Formula & Symmetry & Theory & Formation energy [eV atom⁻¹] \\
\hline
MgZn$_2$S$_3$ & I-4m2 & GGA-PBEsol & -1.00 \\